First-principles data

At the GGA-PBE level, rhombohedral Fe8TiZr3 (space group R3m) shows a net magnetic moment per formula unit of 12.07 μB. According to r2SCAN+rVV10, V2MoSe4Te2 (space group P-6m2) (remark: another spin order may be lower) has a net moment per formula unit of 2.05 μB.